We ran r²SCAN+rVV10 on CaLa2AlN (P4/mmm) and found that its atomic volume is 25.3 Å3/atom.

We ran DFT-r2SCAN on BaSi6 on O-terminated diamond(111) and found that its interfacial energy per unit area (γ_int) is -5.80 J/m^2.

When O vacancy in C2H5NaO6P2Zn (P21/c) (site 4e at 0.38 0.54 0.08, in equilibrium with the phases into which the crystal would decompose) is calculated with r²SCAN+rVV10 with HSE06 band edges (remark: further charges may be stable), the formation energy at the VBM for charge state 0 is 0.50 eV.

When Hf2ZrGe2 (P4/mbm) is calculated with SG4, the density of electronic states g(E) within roughly 0.2 eV on either side of the Fermi level is 0.714 states/eV per atom.

We ran DFT-r2SCAN on TlBa2BiO6 (C2/m) and found that its formation energy relative to the convex hull is 0.0 meV per atom, its cohesive energy (E_coh) is 4.41 eV per atom, its mass density is 8.20 g/cm3 and its formation energy per atom including spin-orbit coupling is -1.804 eV per atom.

When MnAuAl2 (P4/mmm) is calculated with DFT-r2SCAN, the Mn-site V_zz is -0.65 ×10²¹ V/m², the electric field gradient asymmetry η at the manganese nucleus is 0.00, the absolute value of the nuclear quadrupole coupling constant of manganese is 5.18 MHz, the highest Mn NQR frequency is 1.55 MHz, the Al-site V_zz is 1.15 ×10²¹ V/m² and the electric field gradient asymmetry η at the aluminum nucleus is 0.39.

When La2Be2O5 (C2/c) is calculated with DFT-r2SCAN, the atomic volume is 11.4 Å3/atom.

When SrNiSn3 (I4mm) is calculated with PBEsol+SOC, the ħΩ_p is 4.1 eV, the v_F,rms is 0.65 ×10⁶ m/s, the logarithmic moment ω_ln of the Eliashberg function is 11 meV, the root-mean-square phonon energy ħω_2 weighted by electron–phonon coupling is 14 meV, the electron-phonon coupling constant λ times mean square phonon energy is 58 meV² and the phonon energy ħω where cumulative λ(ω) reaches λ/2 is 11 meV.

We ran WC on ScGaAl2N4 (Cmmm) and found that its electron band mass is 0.53 m_0.

When recoil-free γ-ray resonance absorption by antimony-121 in Sr3Rh2Sb4 (C2/m) is calculated with r²SCAN+rVV10, the average Mössbauer isomer shift (IS) referenced to InSb is 0.18 mm/s.

We ran r²SCAN+rVV10 on Ni5SnS2 (I4/mmm) and found that its net magnetization is 0.00 μ_B/atom.

When a (11-20)-oriented surface of CoNi3 (P-6m2) (4.9 Å thick) is calculated with HSEsol (remark: doubtful: the cells may be in different spin or electronic states, so their differences needn't come from the stated change), the work function is 4.36 eV.